Computed values

According to r2SCAN, Hf$_{4}$Nb$_{3}$Pt (space group P4/mmm) has a density of 12.76 g/cm³, a cohesive energy of 6.51 eV/atom and a states at Fermi level of 1.46 per eV per atom.
According to r2SCAN, Na$_{2}$CuAg$_{3}$ (space group P6$_{3}$/mmc) has a formation energy of 0.01 eV/atom.
According to r²SCAN+rVV10, Rb$_{3}$(OH)$_{3}$·2H$_{2}$O (space group Pm) has a density of 3.15 g/cm³ and a cohesive energy of 3.54 eV/atom.
At the PBEsol level, Cu$_{2}$InScO$_{4}$ (space group R$\bar{3}$m) (remark: doubtful) shows a static dielectric constant of 11.3.